Simulation summary

Ag2In2SiSe6 (Cc), conduction electrons by r2SCAN + spin-orbit coupling → Seebeck coefficient (1e+18 cm⁻³ doping, 300 K) -264 μV/K, Seebeck coefficient (1e+19 cm⁻³ doping, 300 K) -102 μV/K, Seebeck coefficient (1e+20 cm⁻³ doping, 300 K) -29 μV/K
CaSn2Te3 (Immm) by r2SCAN+rVV10 and r2SCAN → position of the strongest Raman peak 92 cm-1, integrated intensity of the strongest Raman line as a percentage of the total 49, absolute Raman scattering efficiency of the strongest line 49000 ×10⁻⁹ per cm per sr, total Raman scattering efficiency S 99000 ×10⁻⁹ per cm per sr, average electronic permittivity ε_el 21.18
LaPd6Si4 (P-6m2) by r2SCAN → Im ε_inter at ħω = 0.5 eV 88, Im ε_inter at ħω = 0.75 eV 46, Im ε_inter at ħω = 1 eV 35, Im ε_inter at ħω = 1.25 eV 28, Im ε_inter at ħω = 1.5 eV 18, Im ε_inter at ħω = 2 eV 13
Pd8Cu2Te (C2/m) by HSE06 → calculated energy gap 0.00 eV
Sr3BCNCl2 (Pnma) by r2SCAN → vibrational free energy at 50 K 55 meV/atom, vibrational free energy at 100 K 51 meV/atom, vibrational free energy at 200 K 35 meV/atom, vibrational free energy at 298 K 9 meV/atom, vibrational free energy at 600 K -108 meV/atom, vibrational free energy at 1000 K -319 meV/atom
Sc5TiCu6 (Immm) by r2SCAN → NN Ti–Cu separation 2.60 angstrom, NN Sc–Cu separation 2.71 angstrom
Zr2Sn (I4/mmm), neutral zirconium self-interstitial, 27 atoms per supercell by GAM (remark: doubtful: the average over energy may be far from the value at the Fermi level itself, and can even change the other way) → D(E) averaged from about 0.4 eV below to about 0.4 eV above E_F 0.788 states/eV per atom
KNa2VO8 (I-42m) by PBEsol → volume 12.7 Å³ per atom
C5H10N7NaO2 (P-1) by r2SCAN+rVV10 → convex hull distance ΔE_hull 188 meV/atom, cohesive energy 4.40 eV/atom, mass density 1.63 g/cm3
WNi4Pt5 (P4/mmm) by r2SCAN → shear modulus 108 GPa, tensile modulus 282 GPa, Poisson's ratio 0.31, mass density 17.1 g/cm3, incompressibility K 242 GPa, universal elastic anisotropy index 0.44
Ti2Cu (P21/m) by PBEsol → lowest zone-center optical phonon frequency (negative if imaginary) 62.14 cm-1
plutonium diantimonide (Cmce), (110) surface plane, 4.3 Å thin film by PBEsol → surface energy 0.69 J/m2
CrRu5Al4 (P4/mmm) by r2SCAN → plasma energy 5.08 eV, RMS Fermi velocity 4.60 ×10⁵ m/s, figure of merit ρ_0λ 10.9 ×10⁻¹⁶ Ω m², smallest principal plasma frequency 1.82 eV, maximum Drude plasma frequency 6.09 eV, ρ × λ (best axis) 7.76 ×10⁻¹⁶ Ω m²
SmCd2 (P6/mmm) by r2SCAN → reflectivity (450 nm) 45 %, reflectivity (550 nm) 45 %, reflectivity (633 nm) 55 %, reflectivity (650 nm) 57 %
V7Ir (I4/mmm) by r2SCAN → avg. Bader vol. (V) 11.9 Å3, avg. Bader vol. (Ir) 22.2 Å3
Pb3ZnS2Se2 (R3m) by HISS → calculated E_g (direct) 1.519 eV, hole eff. mass (directional harmonic avg.) 0.877 m0
Y4GeO8 (Pnma), germanium-on-yttrium antisite defect, Wyckoff 8d, x = 0.1, y = 0.01, z = 0.53 by r2SCAN with HSE06 band edges → ZPL position for hole capture by a center of charge -1 2.83 eV, Franck–Condon shift for hole capture at charge -1 1.39 eV, mean energy of the phonons coupled to hole capture by a centre of charge -1 52 meV, lower bound on the Huang–Rhys factor S for hole capture in charge state -1 26.9, classical NMP hole-capture barrier (initial charge state -1) 0.37 eV, emission peak energy for radiative hole capture in charge state -1 1.44 eV
La2Cu4AsP3 (P-4m2) by r2SCAN → real dielectric function ε_1(633 nm) 11, imaginary part of the dielectric function at 633 nm 18
Nb2FeCo9 (P4/mmm) by r2SCAN → ΔH_f 0.01 eV/atom
Y2Co(SO4)2(TeO3)2 (P-1) by HSE06 → calculated energy gap 4.74 eV
thulium stannate (Fd-3m) by HSE06 → κ_ph(300 K) along a from HSE06 Boltzmann transport calculations 2.32 W/mK, κ_ph,b (300 K, HSE06 BTE) 2.32 W/mK, HSE06 lattice thermal conductivity κ_lat in the c direction at 300 K from the phonon Boltzmann equation 2.32 W/mK, Λ at κ_cum/κ_L = 0.5 (HSE06 phonon BTE, 300 K) 17.1 nm, isotopically pure mean κ_L at 300 K (HSE06, BTE) 2.33 W/mK, 4-phonon scattering normalised by total scattering for heat-transporting modes at 300 K (phonon Boltzmann equation, HSE06 hybrid DFT) 16.2 %
ZrSi2C3 (Imm2) by AM05 → ΔH_f -0.03 eV/atom
LiInGa2F8 (P-3) by r2SCAN → NN Ga–F separation 1.78 angstrom, NN Li–F separation 1.98 angstrom, NN In–F separation 3.02 angstrom
Mg30TiVO32 (P4/mmm) by r2SCAN+U → μ_0M 0.019 T
Ba2IrNiO6 (Fm-3m), (001)-plane biaxial strain: +2% by HSE06 → lowest zone-center optical phonon frequency (negative if imaginary) 107.6 cm-1
Cu2HgSnS4 (I-42m), gadolinium incorporated on the mercury sublattice by r2SCAN with HSE06 band edges (remark: further charges may be stable; 4f levels left out) → (+/0) thermodynamic transition level above the valence band edge 0.69 eV, donor ionization energy (+/0) 0.00 eV
sodium thiosulfate (P21/c), vacant sulfur site, crystallographic site 4e, x/a = 0.29, y/b = 0.1, z/c = 0.48 by r2SCAN with HSE06 band edges → emission FWHM at 300 K for hole capture in charge state -1 0.85 eV
Cs2Cu3SnF12 (P21/c) by HSE06 → calculated energy gap 4.90 eV
Fm-3m Ir(100) on I41/a CaZnF4(001) by r2SCAN+rVV10 (remark: this method failed a lab check: work of separation) → work of separation W_sep 0.701 J/m2
UAsTe (P4/nmm), (100) surface plane, 8.1 Å thin film by PBEsol → magnetic moment 0.67 μB/atom
amorphous In0.38Sn0.36Zn0.26O1.55 by r2SCAN (remark: a learned potential made the glass) → static k value 16.582
zinc tantalate (Pbcn), lithium incorporated on the zinc sublattice by DD-RSH-CAM → acceptor ionization energy (0/−) 1.66 eV, (0/−) thermodynamic transition level below the conduction band edge 4.09 eV